monoclinic UY₂Tl₃Se₆ (space group C2/m, monoclinic); r²SCAN+rVV10; m*h,b 31 m_e; hole mass 5° off the a-axis 32 m_e
Er₅Si₃/Si(100); r²SCAN with HSE06 band edges (remark: 4f levels left out); φBn 0.238 eV; φBp 0.881 eV
kesterite copper zinc germanium sulfide; r2SCAN; average linear TEC at T = 1000 K 11.3 10⁻⁶/K; average linear TEC at T = 1300 K 11.4 10⁻⁶/K
orthorhombic AlY₂ (space group Pnma, orthorhombic), (100) face, Y-terminated, with Y and Al beneath; r2SCAN; mean in-plane tensile surface stress 1.0 N/m
tetragonal CdSiN₂ (space group I4̄2d, tetragonal); r2SCAN; ordinary refractive index 2.334; n (E ∥ c) 2.270
monoclinic Sn₂Pd₄Ca₃ (space group C2/m, monoclinic); r2SCAN; CIELAB lightness 78; CIE a* 3; CIE b* 13; CIELAB chroma C* 13
Hf2FeRh (space group P4/mmm); r2SCAN (remark: metallic, and in good metals electrons carry most of the heat); Pugh's ductility index (B/G) 2.71; longitudinal speed of sound 4.44 km s⁻¹; transverse wave speed cT 2.20 km s⁻¹; average sound speed v_avg 2.47 km s⁻¹; Debye temperature 290 K; κ_min 0.76 W m-1 K-1
Li2CeCmMo4O16 (space group P-4); r²SCAN+U shifted to the HSE06 gap; n(E ⊥ c) at 589 nm 2.16; refractive index along the c axis at 589 nm 2.10
orthorhombic CeSi₅ (space group Immm, orthorhombic); r2SCAN; CIELAB lightness 83; CIE a* 1; CIE b* 4; CIELAB chroma C* 4
monoclinic CH₄LiN₃ (lithium guanidinate) (space group P2₁/c, monoclinic); HSE06; calculated minimum direct band gap 5.94 eV; calculated electronic band gap Eg with SOC included 5.82 eV
orthorhombic SnPt₃Ni (space group Pnma, orthorhombic); r2SCAN; formation enthalpy -0.3 eV atom⁻¹
MnAl3 (space group I4/mmm), double counting: fixed, bands: pbesol, kelvin: 600; PBEsol+DMFT at 600 K with a fixed double counting; smaller of the magnetic-ion shares of the valence and conduction band edge states in DMFT, taken as 0 when no gap exists or a wide band sets it 0.00 %